[GFN1-xTB (tight binding)] CSi7 (R3m): volume of the conventional unit cell (hexagonal axes) = 462.7 Å³, number of formula units Z = 3, volume per atom = 19.28 Å³
[LAK] hafnium indium carbide MAX phase: volume of the conventional unit cell (8 atoms) = 144.8 Å³
[SevenNet-0 (machine-learned potential)] AuBe5-type HfNi5: volume of the conventional unit cell = 296.4 Å³, number of formula units Z = 4, volume per atom = 12.35 Å³
[r²SCAN] Rh3Zn2Si (Cmmm): volume of the conventional unit cell (24 atoms) = 311.8 Å³, volume per atom = 12.99 Å³
[SevenNet-0 (machine-learned potential)] MnCo2Pb (Fm-3m): volume of the conventional unit cell (Z = 4) = 227.9 Å³, volume per atom = 14.24 Å³
[r²SCAN] AgTiF6 (P21/c): volume of the conventional unit cell = 214.6 Å³, number of formula units Z = 2
[r²SCAN] MoRh2Cu (I4/mmm): volume of the conventional unit cell (Z = 2) = 108.8 Å³
[r²SCAN] K3NaPd2F9 (P-3m1): volume of the conventional unit cell = 225.4 Å³, number of formula units Z = 1
[LDA] half-Heusler TaPtGa: volume of the conventional unit cell = 209.9 Å³, number of formula units Z = 4
[PBE0] oxygen difluoride (OF2) (Aea2): volume of the conventional unit cell (12 atoms) = 245.9 Å³
[PET-OMAD-S (machine-learned potential)] lead hafnium oxide (PbHfO3) (R3c): volume of the conventional unit cell (hexagonal axes, Z = 6) = 416.8 Å³
[r²SCAN+D3(BJ)-ATM+SOC] C12H6S6 (C2/c): volume of the conventional unit cell (Z = 4) = 1333 Å³, volume per atom = 13.89 Å³
[r²SCAN] Li3CuNp2S6 (C2/m): volume of the conventional unit cell (24 atoms) = 466.6 Å³
[r²SCAN] ThVN3 (P1): volume of the conventional unit cell (20 atoms) = 238.6 Å³
[r²SCAN] ZrAl2B28 (P1): volume of the conventional unit cell = 488.6 Å³, number of formula units Z = 2
[vdW-DF] RuIr3 (Pm-3m): volume of the conventional unit cell = 59.33 Å³, number of formula units Z = 1, volume per atom = 14.83 Å³